Calculated properties

RbTlB2Br8 [R-3] by r²SCAN+rVV10 → cell volume (hexagonal axes, 36 atoms) 1094 Å³
Zn$_{3}$Mn [R-3m] by DFT (PBE) (remark: not the ground state) → cell volume (hexagonal axes, 12 atoms) 170.6 Å³
CuPt-ordered In$_{2}$PAs by PBEsol+D3(BJ) → cell volume (hexagonal axes) 312.1 Å³, number of atoms in the cell 12
WTa$_{3}$SiTe$_{4}$ [C2/m] by r²SCAN+rVV10 → cell volume 931.0 Å³, number of formula units Z 4
AgCuZr$_{6}$ [Pm-3] by EAM (force field) → cell volume (Z = 1) 170.0 Å³
4H-tin diselenide by PBEsol+D3(BJ) (remark: doubtful: it relaxed to a cell whose proportions differ from the given one's by over 8%) → cell volume 142.1 Å³, number of atoms in the cell 6
lithium hexafluorohafnate (Li$_{2}$HfF$_{6}$) [P-31m] by PET-OMAD-S (machine-learned potential) → cell volume 98.30 Å³, number of formula units Z 1, volume per atom 10.92 Å³
orthorhombic perovskite calcium titanate by DFT (PBEsol) → cell volume (Z = 4) 220.3 Å³
MnCrAs [P4/nmm] by r2SCAN meta-GGA → cell volume 96.60 Å³, number of atoms in the cell 6, volume per atom 16.10 Å³
InZnBa$_{2}$ [Fm-3m] by r²SCAN+D4 → cell volume (Z = 4) 580.9 Å³, volume per atom 36.31 Å³
KHgPb [P63/mmc] by r2SCAN meta-GGA → cell volume (6 atoms) 188.0 Å³, volume per atom 31.34 Å³
Cs$_{3}$MgP$_{3}$H$_{4}$O$_{4}$ [P-1] by r2SCAN meta-GGA → cell volume 675.9 Å³, number of formula units Z 2
Sn$_{4}$Na$_{9}$ [Cmcm] by PET-OMat-S (machine-learned potential) → cell volume 1503 Å³, number of formula units Z 4
PdCu3N [Pm-3m] by r²SCAN+rVV10 → cell volume 56.12 Å³, number of atoms in the cell 5
Mn2Ni [I41/amd] by r2SCAN meta-GGA → cell volume 302.9 Å³, number of formula units Z 8
AuNi$_{2}$Fe [P-1] by r2SCAN meta-GGA → cell volume 610.1 Å³, number of atoms in the cell 48
CrTiSi [P4/nmm] by r2SCAN meta-GGA → cell volume (6 atoms) 86.46 Å³
Ti$_{3}$FeN$_{2}$ [P6$_{3}$/mmc] by DFT (PBEsol) → cell volume 128.2 Å³, number of atoms in the cell 12
CaBi2TiO6 [R3] by r2SCAN meta-GGA → cell volume (hexagonal axes, 30 atoms) 422.6 Å³
Al$_{2}$YErO$_{6}$ [Pmc2$_{1}$] by r2SCAN meta-GGA → cell volume 201.8 Å³, number of formula units Z 2, volume per atom 10.09 Å³
SnSbSe [P3m1] by r²SCAN+rVV10 → cell volume 172.9 Å³, number of atoms in the cell 6
Pd6AuHg9Te2 [P-4m2] by r²SCAN+rVV10 → cell volume (Z = 1) 392.4 Å³, volume per atom 21.80 Å³
tantalum disilicide (TaSi$_{2}$) [I4/mmm] by r2SCAN meta-GGA → cell volume (Z = 2) 87.00 Å³
Ca$_{2}$Si$_{2}$AsP$_{3}$ [C2] by r2SCAN meta-GGA → cell volume (16 atoms) 356.3 Å³
ZrVF6 [I4/mmm] by DFT (PBE) → cell volume (Z = 2) 271.5 Å³, volume per atom 16.97 Å³
PbTi$_{2}$ [Cmcm] by MACE-MPA-0 (machine-learned potential) → cell volume (12 atoms) 230.8 Å³, volume per atom 19.24 Å³
Sr$_{3}$GeS$_{4}$ [Pmn2$_{1}$] by r²SCAN+rVV10 → cell volume 420.3 Å³, number of formula units Z 2
GeC$_{6}$P$_{2}$H$_{18}$Cl$_{4}$ [P2$_{1}$/c] by r²SCAN+rVV10 → cell volume 680.8 Å³, number of formula units Z 2, volume per atom 10.98 Å³
Ti$_{8}$HfC [R3m] by r2SCAN meta-GGA → cell volume (hexagonal axes, 30 atoms) 499.5 Å³
AlCo$_{2}$Ti [P4/mmm] by MACE-MPA-0 (machine-learned potential) → cell volume (4 atoms) 49.81 Å³, volume per atom 12.45 Å³
Rb$_{4}$AsI [C2/m] by r2SCAN meta-GGA → cell volume 626.6 Å³, number of formula units Z 2, volume per atom 52.21 Å³
InGe3N5 [Pna21] by r2SCAN meta-GGA → cell volume 479.2 Å³, number of atoms in the cell 36, volume per atom 13.31 Å³